CaCrP$_2$O$_7$ (space group P-1, #2) / r2SCAN+U / Cr magnetic moment: 3.15 μ_B
BaCu$_2$F$_8$ (barium copper fluoride) (space group P-1, #2) / HSE06 / theoretical band-gap energy: 2.92 eV
BaMgH$_4$ (barium magnesium hydride) (space group Cmcm, #63), (110) facet, 11.8 Å film / PBEsol+D3(BJ) (remark: doubtful: it includes the strain energy of another functional's geometry) / specific surface energy: 0.82 J/m2
YPd$_2$Ga intermetallic (space group Pnma, #62), (110) facet / r2SCAN / specific surface energy: 1.32 J/m2
La2SnGe (space group P21/m) / r2SCAN / intensity reflection coefficient at 450 nm: 44 % / intensity reflection coefficient at 550 nm: 45 % / intensity reflection coefficient at 633 nm: 46 % / intensity reflection coefficient at 650 nm: 46 %
Zr$_5$Co$_2$Pd$_{13}$ intermetallic (space group P4/m, #83), double counting: fixed, bands: pbesol, kelvin: 600 / PBEsol+DMFT at 600 K with a fixed double counting / relative DMFT spectral weight of the magnetic ions at the poorer gap edge (taken as 0 for no gap or a gap set by a wide band): 0.00 %
Tl3Sc3USe8 (thallium scandium uranium selenide) (space group R-3m, rhombohedral) / r2SCAN+rVV10 / net magnetic moment μ: 0.00 Bohr magnetons per atom
C24H24N4O4Si (space group P-1) / r2SCAN+rVV10 / dE_g/dP: -73.5 meV/GPa / theoretical ∂E$_g$/∂(ln V): 0.88 eV / theoretical direct band gap deformation potential ∂E$_g$,dir/∂ln V: 0.86 eV / bulk modulus of elasticity: 12.0 GPa
Fe$_5$SnAl$_4$ intermetallic (space group P4/mmm, #123) / PBEsol / atomic volume: 12.1 Å3/atom
Ba$_3$GeS$_5$ (space group Pnma, #62) / r2SCAN+rVV10 / formation energy: -1.90 eV atom⁻¹
In$_2$TeS$_2$ (space group I4$_1$md, #109) / HSE06 / theoretical smallest direct band-gap energy E$_g$,dir: 2.51 eV
ordered W$_{0.5}$Mo$_{0.5}$Se$_{0.5}$S$_{1.5}$ (space group P3m1, #156) / r2SCAN+rVV10 and r2SCAN / max. longitudinal piezo coefficient e: 0.00 C/m² / largest longitudinal piezoelectric charge coefficient: 0.1 pC/N / largest shear component of the piezoelectric strain tensor: 0.1 pC/N / hydrostatic charge coefficient d$_h$ (absolute value): 0.1 pC/N / maximum longitudinal piezoelectric voltage coefficient: 1.5 mV m/N / max. thickness-mode k²: 0.0 %